crystal & symmetry & theory & remark & result \\
\hline
Pnma BaH2(100) on I-42d AgGaTe2(101) & - & r²SCAN+rVV10 & - & ideal work of separation (W$_{sep}$) 0.824 J/m²; shortest nearest-neighbour distance across the interface 1.72 Å; interface dipole Δ -0.723 eV \\
rosiaite-type PbSb$_{2}$O$_{6}$ (10$\bar{1}$1)/orthorhombic Al$_{2}$TiO$_{5}$ (010) interface & - & r²SCAN+rVV10 & - & ideal work of separation (W$_{sep}$) 1.18 J/m²; shortest nearest-neighbour distance across the interface 1.82 Å; interface dipole Δ -0.144 eV \\
As4 Hf2 Pd4 Ti1 & #6 & r²SCAN + SOC & The undoped crystal's own electrons and holes change the coefficient by 10 μV/K or more up to 10²⁰ per cm³ at 300 K, up to 10²¹ at 600 K and up to 10²¹ at 900 K, and the second set's often at heavier doping and lower temperature too. Those values hang on the overlap, and on giving electrons and holes the same relaxation time. r2SCAN can close a real gap. HSE06 gives these bands no gap & intrinsic carrier density at 300 K 1.2e+20 per cm³; intrinsic carrier density at 600 K 2.2e+20 per cm³; intrinsic carrier density at 900 K 3.9e+20 per cm³ \\
Ag1 Mg1 Y2 & #46 & PET-OMAD-S (machine-learned potential) & doubtful: it relaxed to a cell whose proportions differ from the given one's by over 8% & arithmetic mean of the Voigt and Reuss shear moduli 20.14 GPa; Young's modulus (Voigt–Reuss–Hill average) 53.22 GPa; highest zone-center phonon frequency of the computed cell 255.1 1/cm; energy relative to the P4mm ordering 27.01 meV per atom; VRH Poisson's ratio 0.321; aggregate compressional wave velocity V$_{P}$ 3.824 km/s \\